DFT results

Task: estimate the BEEF-vdW, on RPBE's structures result for the (1 0 3) surface of RbAu2In5 (Immm, no. 71) (remark: relaxed again to a volume 11% larger than its try's).
Answer: adsorption energy of H by BEEF-vdW 0.39 eV, adsorption energy of CO by BEEF-vdW -0.05 eV and adsorption energy of H less that of CO by BEEF-vdW 0.44 eV